DFT results

## ThIBr3 [C2/m]
r2SCAN+rVV10 results
band centre from the valence band top (filled shells, Br 4p): -1.69 eV

## Fr2RbYbCl6 [Fm-3m]
r2SCAN+rVV10 results
band centre from the valence band top (filled shells, Cl 3p): -1.00 eV

## CsZnUSe3 [No. 63]
r2SCAN+rVV10 results
band centre from the valence band top (filled shells, U 5f): -0.45 eV
electrons per atom (filled shells, Se 4p): 4.8
band centre from the valence band top (filled shells, Se 4p): -3.77 eV

## Hg3ZrSe2Br6 [P21/c]
r2SCAN+rVV10 results
band centre from the valence band top (filled shells, Br 4p): -1.62 eV

## Ba3SnI8 [No. 21]
r2SCAN+rVV10 results
band centre from the valence band top (filled shells, I 5p): -1.55 eV

## KLiIn2I8 [No. 147]
r2SCAN+rVV10 results
band centre from the valence band top (filled shells, I 5p): -1.29 eV

## KAg2AcI6 [No. 148]
r2SCAN+rVV10 results
band centre from the valence band top (filled shells, Ac 5f): -1.81 eV
electrons per atom (filled shells, I 5p): 5.4
band centre from the valence band top (filled shells, I 5p): -1.28 eV

## TlCdBr2Cl [No. 123]
r2SCAN+rVV10 results
band centre from the valence band top (filled shells, Br 4p): -1.32 eV
electrons per atom (filled shells, Cl 3p): 5.7
band centre from the valence band top (filled shells, Cl 3p): -1.73 eV

## Ba2ThCd2Sb4 [No. 12]
r2SCAN+rVV10 results
band centre from the valence band top (filled shells, Cd 4d): -9.23 eV
electrons per atom (filled shells, Sb 5s): 1.7
band centre from the valence band top (filled shells, Sb 5s): -8.98 eV
electrons per atom (filled shells, Sb 5p): 4.4
band centre from the valence band top (filled shells, Sb 5p): -2.08 eV

## HgGe4Br8 [C2/m]
r2SCAN+rVV10 results
band centre from the valence band top (filled shells, Br 4p): -2.86 eV

## SrLaAgS3 [No. 63]
r2SCAN+rVV10 results
band centre from the valence band top (filled shells, S 3p): -1.93 eV

## SrAg2PbBr6 [No. 148]
r2SCAN+rVV10 results
band centre from the valence band top (filled shells, Br 4p): -2.16 eV

## CaYCuSeS2 [Cmcm]
DFT-r2SCAN results
band centre from the valence band top (filled shells, S 3p): -2.96 eV

## SrEuAuSb [F-43m]
r2SCAN+rVV10 results
band centre from the valence band top (filled shells, Sb 5s): -9.34 eV
electrons per atom (filled shells, Sb 5p): 4.2
band centre from the valence band top (filled shells, Sb 5p): -2.32 eV